Simulation summary

InGa6As4Sb3 (Cm) was studied in MACE-MPA-0 (machine-learned potential), where its unit cell volume equals 758.2 Å³ and its number of formula units Z equals 2.